{"compound": "ORb2", "space_group": "R-3m", "method": "r²SCAN+rVV10, harmonic", "frequency of the lowest-lying optic mode at the Brillouin-zone centre (r²SCAN, imaginary taken as negative) [cm-1]": 42, "ω_max(Γ) (r2SCAN, no LO-TO splitting) [cm-1]": 292, "min. cell-doubling phonon freq. (r2SCAN, imaginary as negative) [cm-1]": -13, "largest-magnitude imaginary frequency in the r2SCAN phonon spectrum (shown as negative, 0 if none) [cm-1]": -13, "highest r2SCAN phonon frequency [cm-1]": 338}
{"compound": "Ba2Pb", "space_group": "Pnma", "system": "element: Ba", "method": "r²SCAN, harmonic", "frequency of the lowest-lying optic mode at the Brillouin-zone centre (r²SCAN, imaginary taken as negative) [cm-1]": 30, "ω_max(Γ) (r2SCAN, no LO-TO splitting) [cm-1]": 99, "min. cell-doubling phonon freq. (r2SCAN, imaginary as negative) [cm-1]": 19, "largest-magnitude imaginary frequency in the r2SCAN phonon spectrum (shown as negative, 0 if none) [cm-1]": 0, "highest r2SCAN phonon frequency [cm-1]": 102, "r²SCAN mean phonon frequency [cm-1]": 63}
{"compound": "B6Y", "space_group": "Pm-3m", "method": "r²SCAN, harmonic", "frequency of the lowest-lying optic mode at the Brillouin-zone centre (r²SCAN, imaginary taken as negative) [cm-1]": 117, "ω_max(Γ) (r2SCAN, no LO-TO splitting) [cm-1]": 1346, "min. cell-doubling phonon freq. (r2SCAN, imaginary as negative) [cm-1]": 10, "largest-magnitude imaginary frequency in the r2SCAN phonon spectrum (shown as negative, 0 if none) [cm-1]": 0, "highest r2SCAN phonon frequency [cm-1]": 1346, "r²SCAN mean phonon frequency [cm-1]": 607}
{"compound": "alpha-GaLiO2", "method": "r²SCAN, harmonic", "frequency of the lowest-lying optic mode at the Brillouin-zone centre (r²SCAN, imaginary taken as negative) [cm-1]": 213, "ω_max(Γ) (r2SCAN, no LO-TO splitting) [cm-1]": 593, "min. cell-doubling phonon freq. (r2SCAN, imaginary as negative) [cm-1]": 76, "largest-magnitude imaginary frequency in the r2SCAN phonon spectrum (shown as negative, 0 if none) [cm-1]": 0, "highest r2SCAN phonon frequency [cm-1]": 681, "r²SCAN mean phonon frequency [cm-1]": 371}
{"compound": "Ba3O5Pb", "space_group": "P4/mmm", "method": "r²SCAN, harmonic", "frequency of the lowest-lying optic mode at the Brillouin-zone centre (r²SCAN, imaginary taken as negative) [cm-1]": -75, "ω_max(Γ) (r2SCAN, no LO-TO splitting) [cm-1]": 619, "min. cell-doubling phonon freq. (r2SCAN, imaginary as negative) [cm-1]": -79, "largest-magnitude imaginary frequency in the r2SCAN phonon spectrum (shown as negative, 0 if none) [cm-1]": -79, "highest r2SCAN phonon frequency [cm-1]": 694}
{"compound": "CaCu3Zn2", "space_group": "P6/mmm", "method": "r²SCAN, harmonic", "frequency of the lowest-lying optic mode at the Brillouin-zone centre (r²SCAN, imaginary taken as negative) [cm-1]": 69, "ω_max(Γ) (r2SCAN, no LO-TO splitting) [cm-1]": 249, "min. cell-doubling phonon freq. (r2SCAN, imaginary as negative) [cm-1]": 58, "largest-magnitude imaginary frequency in the r2SCAN phonon spectrum (shown as negative, 0 if none) [cm-1]": 0, "highest r2SCAN phonon frequency [cm-1]": 264, "r²SCAN mean phonon frequency [cm-1]": 150}